| formula | symmetry | theory | remark | result |
|---|---|---|---|---|
| As2CaCu2 | I4/mmm | r2SCAN | - | magnetic moment per formula unit 0.00 μB |
| As3Ge4SeTa4 | P4mm | r2SCAN | - | magnetic moment 0.00 μB/formula unit |
| CoGaGe | P4/nmm | PBEsol | - | magnetic moment 0.48 μB per formula unit |
| ScHfInN | P-6m2 | r2SCAN | - | net magnetic moment 0.00 μB/formula unit |
| CCdMo2 | P6_3/mmc | r2SCAN | - | net magnetic moment 0.00 μB per formula unit |
| F6MnTl | R-3 | TASK | another spin order may be lower | net moment 4.00 μB/formula unit |
| As2BaBe2 | I4/mcm | r²SCAN+rVV10 | - | total spin moment 0.00 μB/formula unit |
| CrKNa2O4 | I222 | r²SCAN+U | - | magnetic moment 0.00 μB/formula unit |
| Al4CoIr5 | P4/mmm | LDA | other calculations of this phase find no net moment | magnetic moment 2.7 μB per formula unit |
| Cs3KPd | Pm-3m | PBE | - | magnetic moment per formula unit 0.00 μB |
| AlCuNiTi | P4mm | WC | - | total magnetic moment 0.13 μB per formula unit |
| orthorhombic FeLaO3 | Pnma | HSE06 | - | magnetic moment 0.00 μB per formula unit |
| Fe6NbPb6 | P6/mmm | PBEsol | another spin order may be lower | total magnetic moment per formula unit 14.81 μB |
| CoFe2Ni2Pt3 | Cmmm | PBEsol | another spin order may be lower | total magnetic moment 10.20 μB/formula unit |
| CoNi2V | Ama2 | r2SCAN | - | magnetic moment per formula unit 0.00 μB |
| Mg2P2Se6 | R-3 | r²SCAN+rVV10 | - | total magnetic moment 0.00 μB per formula unit |